{"formula": "Hf3Al3C", "sg": "Fd-3m", "xc": "r2SCAN", "density [g/cm³]": 9.10, "decomposition energy ΔEd (compound minus competing phases) [meV per atom]": 84, "cohesive energy (E_coh) [eV per atom]": 5.94, "DOS(EF) [per eV per atom]": 0.66}
{"formula": "C1 F1", "sg": "P3̄m1, #164", "experimental value": "C1 F1 (phase not stated): density 2.7 g/cm³", "xc": "r²SCAN+rVV10", "density [g/cm³]": 3.20, "decomposition energy ΔEd (compound minus competing phases) [meV per atom]": 311, "cohesive energy (E_coh) [eV per atom]": 5.26}
{"formula": "wolframite-type MgWO₄", "sg": "P2/c, #13", "experimental value": "density 6.89 g/cm³", "xc": "r2SCAN", "density [g/cm³]": 6.91, "decomposition energy ΔEd (compound minus competing phases) [meV per atom]": -99, "cohesive energy (E_coh) [eV per atom]": 6.15}
{"formula": "TiVSi₄ (titanium vanadium silicide)", "sg": "P4/mmm, #123", "xc": "r2SCAN", "density [g/cm³]": 4.39, "decomposition energy ΔEd (compound minus competing phases) [meV per atom]": 146, "cohesive energy (E_coh) [eV per atom]": 5.03, "DOS(EF) [per eV per atom]": 0.45}
{"formula": "Ge4 Pb1 Te5", "sg": "R3m, #160", "xc": "r²SCAN+rVV10", "density [g/cm³]": 6.62, "decomposition energy ΔEd (compound minus competing phases) [meV per atom]": 40, "cohesive energy (E_coh) [eV per atom]": 3.28}